formula	symmetry	functional	result
TaNbP2	Pmm2	PET-OMAD-S (machine-learned potential)	cell volume V 124.1 Å³; number of formula units Z 2
Mg2VO4	I41/amd	PBE+U	cell volume V 299.9 Å³; number of formula units Z 4; volume per atom 10.71 Å³
Y6Bi2As3Te	C2/m	r2SCAN+rVV10	cell volume V 654.5 Å³; number of atoms in the cell 24
MgLa6Al	P4/mmm	PBEsol	cell volume V 242.7 Å³; number of atoms in the cell 8; volume per atom 30.33 Å³
Cu2SiTe3	Cc	r²SCAN	cell volume V (Z = 4) 623.5 Å³; volume per atom 25.98 Å³
CaPb2As2	R-3m	r2SCAN+rVV10	cell volume V (hexagonal axes, 15 atoms) 426.3 Å³; volume per atom 28.42 Å³
Ni3AuSb8	R-3	r²SCAN	cell volume V (hexagonal axes) 778.0 Å³; number of atoms in the cell 36
LaAlN2	P21/c	r²SCAN	cell volume V 235.7 Å³; number of atoms in the cell 16
TlLaO3	Pnma	PBEsol	cell volume V (20 atoms) 299.8 Å³; volume per atom 14.99 Å³
Be3Cd3S5Se	P3m1	r²SCAN	cell volume V 241.4 Å³; number of formula units Z 1; volume per atom 20.12 Å³
InSc3O6	R3	MACE-MPA-0 (machine-learned potential)	cell volume V (hexagonal axes, 30 atoms) 369.3 Å³; volume per atom 12.31 Å³
CaAlTaO5	C2/c	HSE06	cell volume V 405.1 Å³; number of atoms in the cell 32
FeCo2Ni	P4mm	PBE	cell volume V 44.43 Å³; number of atoms in the cell 4
RuPtAg2Al8	C2	PBE	cell volume V (Z = 2) 402.0 Å³
SiGe5N8	R-3m	PBEsol	cell volume V (hexagonal axes) 408.8 Å³; number of atoms in the cell 42
Ti3Pt5	P4/mmm	SevenNet-0 (machine-learned potential)	cell volume V (8 atoms) 126.9 Å³
SnGeO4	Cmmm	CHGNet 0.3.0 (machine-learned potential)	cell volume V 134.0 Å³; number of formula units Z 2
Cd4ZnSe5	R3m	r2SCAN+rVV10	cell volume V (hexagonal axes) 816.0 Å³; number of atoms in the cell 30
Cs3SbS3	P213	r2SCAN+rVV10	cell volume V (Z = 4) 1066 Å³
MgHfZn	P4/nmm	r²SCAN	cell volume V 114.9 Å³; number of formula units Z 2
P2-NaCoO2	P63/mmc	PBEsol	cell volume V 74.58 Å³; number of formula units Z 2
covellite CuS	-	r2SCANh	cell volume V (Z = 6) 201.7 Å³
LiNbO3	P4mm	AM05	cell volume V 62.79 Å³; number of atoms in the cell 5; volume per atom 12.56 Å³
ordered W0.5Mo0.5Pt2	Pmmm	r²SCAN	cell volume V 90.84 Å³; number of atoms in the cell 6; volume per atom 15.14 Å³
BaPtAl3	I4mm	r²SCAN	cell volume V (Z = 2) 221.4 Å³; volume per atom 22.14 Å³
SrAl2PtO6	R-3	MACE-MPA-0 (machine-learned potential)	cell volume V (hexagonal axes, 30 atoms) 400.0 Å³
HgCuSSe	P3m1	PET-OMat-S (machine-learned potential)	cell volume V (Z = 2) 188.6 Å³
AlMo7	P4/mmm	r²SCAN	cell volume V 124.0 Å³; number of atoms in the cell 8
ScRuNOF6	Ima2	optB86b-vdW	cell volume V (Z = 4) 648.0 Å³; volume per atom 16.20 Å³
Sn5Si3	Amm2	r²SCAN	cell volume V 464.4 Å³; number of formula units Z 2; volume per atom 29.03 Å³
K2PdP2	Cmcm	r2SCAN+rVV10	cell volume V (Z = 4) 514.2 Å³
WMnAl2	P4mm	r²SCAN	cell volume V (Z = 1) 54.36 Å³